First-principles data

compound; symmetry; system; theory; result
AlAgAu₂; P4/mmm; using the Au₂AgZn cell parameters; r2SCAN; "(ρλ)_ab 9.778 10⁻¹⁶ Ω m²; bulk resistivity × MFP, c direction 11.13 10⁻¹⁶ Ω m²"
W₃Hf; P4/mmm; using the HfNb₃ cell parameters; PBEsol; "(ρλ)_ab 6.734 10⁻¹⁶ Ω m²; bulk resistivity × MFP, c direction 7.564 10⁻¹⁶ Ω m²"
AuSn2In; I-4m2; -; PBEsol; "(ρλ)_ab 10.55 10⁻¹⁶ Ω m²; bulk resistivity × MFP, c direction 7.899 10⁻¹⁶ Ω m²"
Ta3Nb2Rh; P4/mmm; -; PBEsol; "(ρλ)_ab 7.236 10⁻¹⁶ Ω m²; bulk resistivity × MFP, c direction 14.38 10⁻¹⁶ Ω m²; ν_VRH 0.378; longitudinal wave velocity of the polycrystalline aggregate 4.633 km s⁻¹; shear sound speed (polycrystalline) 2.053 km s⁻¹; elastic-constant Debye temperature T_D 268.8 K"
ZnAuZr₂; P4mm; -; r2SCAN; "(ρλ)_ab 15.32 10⁻¹⁶ Ω m²; bulk resistivity × MFP, c direction 50.11 10⁻¹⁶ Ω m²"
CuIr; R3̄m; -; WC; "(ρλ)_ab 5.035 10⁻¹⁶ Ω m²; bulk resistivity × MFP, c direction 5.965 10⁻¹⁶ Ω m²"